Simulation summary

When triclinic BaAg$_2$SiTeS$_3$ (P1) is calculated with r2SCAN+rVV10, the E above hull is 85 meV/atom, the E$_{coh}$ is 4.07 eV/atom, the mass density is 5.07 g/cm3 and the E$_{form}$ (SOC) is -0.932 eV/atom.
When the (101) surface of SrMnO(BO3) (Pnma) (ending in O (out of SrO3) over B, SrO2 (out of SrO3) and Sr) is calculated with r2SCAN+U, the calculated band gap energy at the crystal face is 1.74 eV.